First-principles data

With r2SCAN+rVV10, we obtain for PSc5Te4 [R-3m] a shear modulus of 41 GPa and a Young's modulus of 103 GPa.